Calculated properties

rev-vdW-DF2 run on GaS2 [R3m] (remark: the magnetic order is undecided) finished: largest atomic moment = 0.23 μB, magnetisation = 0.06 T, size of the spin polarisation at Fermi level = 3 %, lead of parallel spins over the best other order = 0.0 meV per magnetic atom
r2SCAN meta-GGA run on Na4Np3ZrS8 [R-3m] finished: nearest neighbours (Zr–S) = 2.66 Å, nearest neighbours (Np–S) = 2.79 Å, nearest neighbours (Na–S) = 2.88 Å
r2SCAN with HSE06 band edges run on stannite Cu2BeSnS4, beryllium-site aluminum, in the growth that favours it most (remark: further charges may be stable) finished: formation energy with Fermi level in mid gap = 0.34 eV
HSEsol run on Ni2AuSn4 [R-3m], (11-20) surface, 6.3 Å film finished: density of states within about 0.2 eV of the Fermi level = 0.448 states/eV per atom